Simulation summary

crystal & symmetry & system & method & calculated energy of the absorption threshold above the fundamental gap [eV] & refractive index n (λ = 589 nm) & birefringence Δn at 589 nm \\
\hline
SrSb2Te6Se4 & C222_1 & gap: HSE06, wavelength: 589, thickness: 50 & an independent-particle absorption spectrum (r2SCAN, shifted to HSE06's gap) & 0.20 & 4.70 & 0.532 \\